rhombohedral Fe2CuNi in R-3m | vdW-DF-cx (remark: another spin order may be lower) | net magnetic moment 5.43 μB per formula unit
tetragonal PuOI in P4/nmm | HSE06 (remark: other calculations of this phase find no net moment) | net magnetic moment 5.00 μB per formula unit
tetragonal MnCo4Al5 in P4/mmm | PBEsol+SOC (remark: other calculations of this phase find no net moment) | net magnetic moment 1.77 μB per formula unit
FeB-type lanthanum monosilicide in Pnma | rVV10 | net magnetic moment 0.00 μB per formula unit
tetragonal TiZnSi in P4/nmm | r2SCAN | net magnetic moment 0.00 μB per formula unit
orthorhombic EuIrAl2 in Cmcm | r2SCAN | net magnetic moment 0.00 μB per formula unit
monoclinic Rb2Pu2VSe6 in C2/m | r2SCAN+rVV10 | net magnetic moment 11.0 μB per formula unit
Mn3TeO6 in R-3 | r2SCANh | net magnetic moment 0.00 μB per formula unit
LiAuGeO4 in Imma | r2SCAN | net magnetic moment 0.00 μB per formula unit
CuPt-ordered InAlP2 in R3m | r2SCAN | net magnetic moment 0.00 μB per formula unit
orthorhombic TiAu3 in Pmmn | r2SCAN | net magnetic moment 0.00 μB per formula unit
alpha-carbon tetrafluoride | optB86b-vdW | net magnetic moment 0.00 μB per formula unit
Li3AsO4 in Pmn21 | r2SCAN | net magnetic moment 0.00 μB per formula unit
FeSnNi6 in P4/mmm | PBEsol (remark: another spin order may be lower) | net magnetic moment 4.89 μB per formula unit